Calculations on interstitial La in La3InO6 in Cmc21 with DFT-HSE06 yield an E(3+/1+) - E_VBM of 3.00 eV and an E_CBM - E(3+/1+) of 1.27 eV.